crystal, space group, functional, result
Au5Zn4Al, P4/mmm, r2SCAN, cell volume V (Z = 1) 156.8 Å³
Ba4W3O12, R-3m, r2SCAN+rVV10, cell volume V (hexagonal axes) 786.0 Å³; number of atoms in the cell 57